Calculated properties

Within r2SCAN, CDy5Si3 (P63/mcm) is found to have a resistivity times mean free path along worst axis of 59.7 ×10⁻¹⁶ Ω m².
NdO4Pd2 (I41/a) was studied in r2SCAN, where its resistivity times mean free path along worst axis equals 176 ×10⁻¹⁶ Ω m².
Hf3ZrN2 (C2/m) was studied in r2SCAN, where its resistivity times mean free path along worst axis equals 19.7 ×10⁻¹⁶ Ω m².
Within r2SCAN, Au2GeLa (P63/mmc) is found to have a resistivity times mean free path along worst axis of 30.2 ×10⁻¹⁶ Ω m².
Within r2SCAN, AuHfPd (P4/nmm) is found to have a resistivity times mean free path along worst axis of 23.8 ×10⁻¹⁶ Ω m².
Within r2SCAN, HfSc2Zr (R3m) is found to have a resistivity times mean free path along worst axis of 26.7 ×10⁻¹⁶ Ω m² and a spin polarisation of current of 2 %.
Within r2SCAN, Na4Sc3US8 (R-3m) is found to have a resistivity times mean free path along worst axis of 672 ×10⁻¹⁶ Ω m² and a spin polarisation of current of 99 %.
Within r2SCAN, AlCu (Cmcm) is found to have a resistivity times mean free path along worst axis of 13.3 ×10⁻¹⁶ Ω m².
Within r2SCAN, As3Ba2Pd5 (Ibam) is found to have a resistivity times mean free path along worst axis of 50.1 ×10⁻¹⁶ Ω m².
Within r2SCAN+rVV10, IrPdSr6 (C2/m) is found to have a resistivity times mean free path along worst axis of 59.3 ×10⁻¹⁶ Ω m².
KNaPo5 (Cm) was studied in r2SCAN+rVV10, where its resistivity times mean free path along worst axis equals 383 ×10⁻¹⁶ Ω m².
Within r2SCAN, GaInIr (P-62m) is found to have a resistivity times mean free path along worst axis of 15.1 ×10⁻¹⁶ Ω m².
Within r2SCAN+rVV10, La4S2SbSn (P2/m) is found to have a resistivity times mean free path along worst axis of 32.4 ×10⁻¹⁶ Ω m².
La3IrSe2 (Fddd) was studied in r2SCAN+rVV10, where its resistivity times mean free path along worst axis equals 129 ×10⁻¹⁶ Ω m².
Y4Fe2InGe4 (C2/m) was studied in r2SCAN, where its resistivity times mean free path along worst axis equals 43.7 ×10⁻¹⁶ Ω m² and its spin polarisation of current equals -4 %.
Within r2SCAN, Au3In4Pd4 (Immm) is found to have a resistivity times mean free path along worst axis of 18.0 ×10⁻¹⁶ Ω m².
HfPd12Ti3 (P4/mmm) was studied in r2SCAN, where its resistivity times mean free path along worst axis equals 58.0 ×10⁻¹⁶ Ω m².
CaPtAu2 (P4/mmm) was studied in r2SCAN, where its resistivity times mean free path along worst axis equals 27.8 ×10⁻¹⁶ Ω m².
Within r2SCAN, Au4BiGa3La2 (P-4m2) is found to have a resistivity times mean free path along worst axis of 25.7 ×10⁻¹⁶ Ω m².
Within r2SCAN, Al4GaMo (P6322) is found to have a resistivity times mean free path along worst axis of 30.1 ×10⁻¹⁶ Ω m².
Within r2SCAN, Ir2MnW (I4/mmm) is found to have a resistivity times mean free path along worst axis of 13.5 ×10⁻¹⁶ Ω m².
Ga4Mg (Imma) was studied in r2SCAN, where its resistivity times mean free path along worst axis equals 8.38 ×10⁻¹⁶ Ω m².
AlAuZr2 (Pmmm) was studied in r2SCAN, where its resistivity times mean free path along worst axis equals 21.4 ×10⁻¹⁶ Ω m².
Al3Ge2Y3Zn (P-62m) was studied in r2SCAN, where its resistivity times mean free path along worst axis equals 29.8 ×10⁻¹⁶ Ω m².
Within r2SCAN+rVV10, CuMnSb2Se5 (Cmc21) is found to have a resistivity times mean free path along worst axis of 217 ×10⁻¹⁶ Ω m² and a spin polarisation of current of 96 %.
Within r2SCAN, Al2Ba (Imma) is found to have a resistivity times mean free path along worst axis of 142 ×10⁻¹⁶ Ω m².
BaGa2Pd5 (Immm) was studied in r2SCAN, where its resistivity times mean free path along worst axis equals 28.8 ×10⁻¹⁶ Ω m².
Within r2SCAN, LaNiRh4Sn2 (R-3m) is found to have a resistivity times mean free path along worst axis of 65.5 ×10⁻¹⁶ Ω m².
Within r2SCAN, Mg3RuRh2Ga3 (P-62m) is found to have a resistivity times mean free path along worst axis of 18.9 ×10⁻¹⁶ Ω m².
Within r2SCAN, Fe3Ir2Pt (P4/mmm) is found to have a resistivity times mean free path along worst axis of 19.1 ×10⁻¹⁶ Ω m².
Al2Hf3Zr (Fmm2) was studied in r2SCAN, where its resistivity times mean free path along worst axis equals 19.5 ×10⁻¹⁶ Ω m².
Within r2SCAN, CoEuGe3 (I4mm) is found to have a resistivity times mean free path along worst axis of 24.2 ×10⁻¹⁶ Ω m².